Computed values

compound; space group; theory; remark; result
Al2SiO5; Cc; r²SCAN0; -; net magnetic moment 0.00 μB/formula unit
Nb6PdAu; Pm-3; DFT-r2SCAN; -; magnetic moment per formula unit 0.00 μB
AuIn; Fm-3m; DFT-r2SCAN; -; magnetic moment 0.00 μB per formula unit
B3F12Pu; P63/m, #176; r²SCAN+U; -; magnetic moment 5.00 μB/formula unit
Bi2CTi2; R-3m, #166; vdW-DF-cx; -; net moment 0.00 μB/formula unit
LiSSi; P-3m1, #164; DFT-r2SCAN; -; total spin moment 0.00 μB/formula unit
O5SiSnZn; P21/c, #14; r²SCAN+rVV10; -; magnetic moment 0.00 μB/formula unit
YCuSe2; P2/m; r²SCAN+rVV10; -; net magnetic moment per formula unit 0.00 μB
Al5N2O14Ta2V3; P1, #1; DFT-HSE06; the magnetic order is undecided; total magnetic moment per formula unit 2.00 μB
IrK7O24Ta7Y; P1, #1; r²SCANh; -; net magnetic moment 0.00 μB/formula unit
GeV2O6; P42/mnm; r²SCAN+U; -; magnetic moment per formula unit 0.00 μB
AsCdCeO; P4/nmm, #129; DFT-r2SCAN; -; magnetic moment per formula unit 0.00 μB
HfO8V3; P2/m, #10; PBEsol+U; another spin order may be lower; total magnetic moment per formula unit 3.0 μB
Ge4O12Sn3Ti; R-3, #148; DFT-r2SCAN; -; total magnetic moment 0.00 μB per formula unit
GeLaSe4; P21/m, #11; r²SCAN+D4; -; total spin moment per formula unit 0.00 μB
Au12Ba2Ge7; P-3, #147; DFT-r2SCAN; -; total spin moment 0.00 μB/formula unit